Computed values

| crystal | symmetry | system | functional | entropy at 298.15 K [J/(mol K)] | experiment |
|---|---|---|---|---|---|
| D022 titanium trialuminide (TiAl3) | - | - | DFT-PBEsol | 90.04 | standard entropy 94.6 J/(mol K) (γ, 298 K) |
| AlB2-type VB2 | P6/mmm | at 15 GPa | DFT-PBE | 28.785 | VB2 (P6/mmm) at ambient pressure: standard entropy 7.2 cal/(mol K) (298 K) |